First-principles data

r²SCAN gives CaIrO3-type aluminum oxide an electronic part of the relative permittivity (ε$_{el}$) of 3.28, a lattice contribution to the static dielectric constant of 48.8, a n of 1.81, a birefringence Δn of 0.021, a normal-incidence reflectivity from ε$_{∞}$ of 0.083 and an optical polarizability of 4.22 Å³ per formula unit. In experiments on Al2O3 (corundum, R-3c), the size of the birefringence is 0.008 (ruby and sapphire varieties). In experiments on Al2O3 (phase not stated), the electronic permittivity is 3.1 (from n squared) and the refractive index is 1.76 (at 500 nm, bulk).
HSE gives Li$_{2}$MgBr$_{4}$ (Cmmm, no. 65) an electronic part of the relative permittivity (ε$_{el}$) of 3.16, a n of 1.78, a birefringence Δn of 0.036, a normal-incidence reflectivity from ε$_{∞}$ of 0.078 and an optical polarizability of 16.6 Å³ per formula unit.
r2SCAN+U and HSE06 predicts that h-MnScO$_{3}$ has an electronic part of the relative permittivity (ε$_{el}$) of 4.79, a lattice contribution to the static dielectric constant of 10.9, a n of 2.19, a birefringence Δn of 0.140, a normal-incidence reflectivity from ε$_{∞}$ of 0.139 and an optical polarizability of 7.33 Å³ per formula unit.
r²SCAN predicts that Pb$_{3}$SnO$_{5}$ (Pmc2$_{1}$, no. 26) has an electronic part of the relative permittivity (ε$_{el}$) of 5.45, a frequency of the lowest Γ-point optical mode of 26 cm⁻¹ and a maximum zone-center phonon frequency with LO-TO splitting of 669 cm⁻¹.
HSE predicts that Al$_{2}$Si$_{2}$O$_{7}$ (C2/m, no. 12) has an electronic part of the relative permittivity (ε$_{el}$) of 2.85, a n of 1.69, a birefringence Δn of 0.047, a normal-incidence reflectivity from ε$_{∞}$ of 0.066 and an optical polarizability of 9.80 Å³ per formula unit. Experimentally, Al2Si2O7 (high-pressure phase) has a refractive index of 1.757 (at 589 nm, mean index, synthesised above about 100 kbar, possible OH content).
HSE predicts that ZnVO(PO$_{4}$) (C2/c, no. 15) has an electronic part of the relative permittivity (ε$_{el}$) of 3.39, a n of 1.84, a birefringence Δn of 0.180, a normal-incidence reflectivity from ε$_{∞}$ of 0.088 and an optical polarizability of 9.73 Å³ per formula unit.
HSE gives CoTi2O5 (Cmcm) an electronic part of the relative permittivity (ε$_{el}$) of 4.81, a n of 2.19, a birefringence Δn of 0.101, a normal-incidence reflectivity from ε$_{∞}$ of 0.140 and an optical polarizability of 12.3 Å³ per formula unit.
r2SCAN+U and HSE06 predicts that Ca$_{3}$Mn$_{2}$O$_{8}$ (R$\bar{3}$m, no. 166) (remark: has imaginary modes) has an electronic part of the relative permittivity (ε$_{el}$) of 3.89, a n of 1.97, a birefringence Δn of 0.016, a normal-incidence reflectivity from ε$_{∞}$ of 0.107, an optical polarizability of 18.8 Å³ per formula unit and a largest ω$_{LO}$ among the polar modes of 979 cm⁻¹.